Calculated properties

| Crystal | Space group | Functional | Remark | Unit cell volume (Z = 2) [Å³] |
|---|---|---|---|---|
| monoclinic InAl2Ga3Sb6 | Cm | PBEsol | doubtful: the cells may differ in a second way, such as a distortion that only some of them made, so their differences needn't come from the stated change | 563.9 |